tetragonal InAlTe2 (indium aluminum telluride) [I4/mcm, no. 140] by DFT-r2SCAN => conventional cell volume 514.7 Å³, number of formula units Z 4
A15 SnTa3 by DFT-r2SCAN => unit cell volume 148.2 Å³, number of formula units Z 2
TiVCN [R3m] by PET-OMAD-S (machine-learned potential) => volume of the unit cell (hexagonal axes, 12 atoms) 108.8 Å³, volume per atom 9.064 Å³
rhombohedral Ba3Sc4O9 (barium scandium oxide) [R-3, no. 148] by MACE-MPA-0 (machine-learned potential) => cell volume (hexagonal axes, Z = 3) 712.9 Å³
HgUO4 [Cmmm] by DFT-r2SCAN => conventional cell volume 186.2 Å³, number of formula units Z 2, volume per atom 15.52 Å³
K2WF4Cl2 [P4/mmm] by MACE-MPA-0 (machine-learned potential) => unit cell volume (Z = 1) 195.8 Å³
orthorhombic Pb2SnTiO6 (lead tin titanium oxide) [Imm2, no. 44] by LAK => unit cell volume 268.0 Å³, number of atoms in the cell 20
cubic NbW intermetallic [Pm-3m, no. 221] by DFT-PBE => unit cell volume 33.95 Å³, number of atoms in the cell 2
In4NP3 [R3m] by DFT-r2SCAN => volume of the unit cell (hexagonal axes) 554.1 Å³, number of atoms in the cell 24
tetragonal As2LuO8Sc [I-4m2, no. 119] by DFT-PBEsol => unit cell volume (Z = 2) 288.9 Å³
hexagonal WTaTiC3 (tungsten tantalum titanium carbide) [P-6, no. 174] by rev-vdW-DF2 => unit cell volume (6 atoms) 65.36 Å³
tetragonal Rb3W2Mo4As6 (rubidium tungsten molybdenum arsenide) [I4/mmm, no. 139] by DFT-r2SCAN => cell volume (Z = 2) 696.9 Å³
orthorhombic CoCuO4 (cobalt copper oxide) [Cmmm, no. 65] by MACE-MPA-0 (machine-learned potential) => conventional cell volume (12 atoms) 114.1 Å³, volume per atom 9.511 Å³
trigonal ordered NbS0.5Se1.5 [P3m1, no. 156] by GFN1-xTB (tight binding) => cell volume (6 atoms) 101.2 Å³, volume per atom 16.86 Å³
hexagonal FeS (iron sulfide) [P63/mmc, no. 194] by DFT-HSE06 => volume of the unit cell (Z = 2) 52.37 Å³
trigonal AgP2ScSe6 [P-31c, no. 163] by r²SCAN+D4 => conventional cell volume 490.0 Å³, number of atoms in the cell 20
Sr2CuGaO3S [P4/nmm] by DFT-PBEsol => volume of the unit cell (16 atoms) 229.7 Å³
monoclinic LaTaO4 (lanthanum tantalum oxide) [C2/c, no. 15] by DFT-PBE => unit-cell volume (Z = 4) 337.8 Å³, volume per atom 14.07 Å³
LiAl2 [Fm-3m] by HSE12+SOC => unit cell volume (Z = 4) 209.0 Å³, volume per atom 17.42 Å³
rock-salt HfC [Fm-3m] by DFT-PBE => unit cell volume (Z = 4) 100.8 Å³
ZnNiCoO(PO4)2 [Pnma] by r²SCAN+U => volume of the unit cell 630.0 Å³, number of atoms in the cell 56
triclinic C14H14IN3 [P-1, no. 2] by r²SCAN+rVV10 => unit-cell volume (64 atoms) 638.1 Å³
trigonal CNTi2 [P-3m1, no. 164] by DFT-r2SCAN => volume of the conventional unit cell 117.7 Å³, number of formula units Z 3
rhombohedral C3Ge2Si4Sn [R3m, no. 160] by GFN1-xTB (tight binding) => cell volume V (hexagonal axes, Z = 3) 466.6 Å³